Simulation summary

compound	space group	system	method	remark	result
BeSnN2	Pna21	-	r²SCAN	-	electron effective mass 0.24 m0
rhombohedral ScSbSe₂Te	R3m, rhombohedral	2D sheet, N = 2 layers	PBE+D3(BJ)	-	cleavage energy 0.48 J/m2
cubic ZrMnCoNi	F4̄3m, cubic	-	r²SCAN	-	ρ 7.54 g/cm³; crystal binding energy relative to isolated atoms 4.89 eV atom⁻¹; density of states at the Fermi level 0.488 per eV per atom
tetragonal Ge₂SiC	P4̄m2, tetragonal	+3% (001) biaxial strain, out-of-plane dimension fixed	GFN1-xTB (tight binding)	-	density of states N(E) averaged over approximately EF ± 0.2 eV 0.085 states/eV per atom; elastic strain energy 20.86 meV atom⁻¹; mean in-plane stress σ∥ (positive = tensile) 5.949 GPa
zinc blende gallium antimonide	F4̄3m, cubic	under 4 GPa	PET-MAD-S 1.6 (machine-learned potential)	-	average volume per atom 27.0 Å³/atom
tetragonal NaMn₂SbS	P4mm, tetragonal	-	r²SCAN	-	maximum atomic magnetic moment μ_max 3.98 Bohr magnetons; μ_0M_s 0.00 T; energy of the lowest non-ferromagnetic order relative to the ferromagnetic state -400 meV per magnetic atom
orthorhombic GdFeIr	Imma, orthorhombic	-	GGA-PBE	-	maximum atomic magnetic moment μ_max 7.10 Bohr magnetons; μ_0M_s 1.06 T; abs((N_↑ − N_↓)/(N_↑ + N_↓)) at EF 8 %; energy of the lowest non-ferromagnetic order relative to the ferromagnetic state -70 meV per magnetic atom
crystal of CuGaO₂ with magnesium doping of 10^19.6 per cm³, thermally annealed at 450 °C following 1100 °C growth at anion share 0.7 and copper share 1 under hydrogen at 10^−1 bar	-	-	r2SCAN	hydrogen from H2 or its compound with the anion, whichever gives it the lower chemical potential	log10 of the hole concentration in cm⁻³ 20.14; acceptor ionisation energy 0.452 eV